[r²SCAN] Zr-Pt-Pd-Al compound Zr3PtPd2Al3 (P-62m, hexagonal): formation enthalpy = -0.9 eV/atom
[r2SCAN+U] Cu2MgSiO5 (C2/m, monoclinic): formation enthalpy = -2.1 eV/atom